First-principles data

Task: estimate the BEEF-vdW result for substitutional vanadium on the Hg site (site 5 of 7) in Hg7Se2Te5 (P1) (sublattice concentration 1/14) (remark: doubtful: it includes the strain energy of another functional's geometry).
Answer: substitution energy -0.09 eV

Task: estimate the DFT-r2SCAN result for Ti6ZnAs2 (P-62m).
Answer: states at the Fermi level 0.71 per eV per atom

Task: estimate the evGW0 result for Zn3As2 (P42/nmc) (r²SCAN-relaxed geometry).
Answer: theoretical band gap 0.63 eV
In experiments on Zn3As2 (phase not stated), the band gap is 0.9 eV.

Q: What does DFT-r2SCAN give for LaYAg2As4 (P4mm)?
A: The field gradient Vzz (La) is 4.05 ×10²¹ V/m², the field gradient's asymmetry (La) is 0.00, the quadrupole coupling size (La) is 20.2 MHz, the highest NQR line (La) is 4.33 MHz, the field gradient Vzz (Y) is 2.47 ×10²¹ V/m² and the field gradient's asymmetry (Y) is 0.00.

Task: estimate the DFT-r2SCAN result for CaCuAsO4 (Imma).
Answer: electrons per atom (filled shells, O 2p) 5.1 and band centre from the valence band top (filled shells, O 2p) -4.43 eV

Task: estimate the r2SCAN+rVV10 result for the (01-13) face of MgBr2 (P-3m1) (outermost layer Br, subsurface Mg, from the bulk band edges).
Answer: surface electron affinity 2.18 eV

Q: What does DFT (LDA) give for HfRuGe (Ima2) (remark: doubtful: it includes the strain energy of another functional's geometry)?
A: The formation energy is -0.80 eV per atom.

Task: estimate the r2SCAN+U result for CoFeF5 (Immm).
Answer: electron mass (along a) 42 m_e

Task: estimate the DFT-r2SCAN result for the (10-14) face of AgRuO3 (R-3) (outermost layer Ag, subsurface RuO).
Answer: tensile surface stress averaged over directions 0.2 N/m

Q: What does DFT-r2SCAN give for substitutional Ga on the Si site in amorphous Si42.86N57.14 (mean over defect sites, Fermi level at the valence band maximum, referenced to elemental Si and alpha-phase Ga) (remark: the same calculation in HSE06 failed its lab check in oxides; a learned potential made the glass)?
A: The formation energy (charge 0) is 2.79 eV, the formation energy (charge -1) is 3.01 eV, the formation energy (charge -2) is 5.59 eV and the formation energy (charge -3) is 8.70 eV.

Q: What does DFT-r2SCAN give for the (110) face of B2 MnZn (Pm-3m) (outermost layer MnZn, subsurface MnZn)?
A: The work function is 4.57 eV.

Task: estimate the r2SCAN+DMFT at 600 K with a fixed double counting result for MgNbFe2P2 (P4/nmm) (double counting: fixed, bands: r2scan, kelvin: 600).
Answer: magnetic ions' share of the states at the poorer edge of the gap by DMFT, taken as 0 if there is no gap or a wide band sets it 0.00 %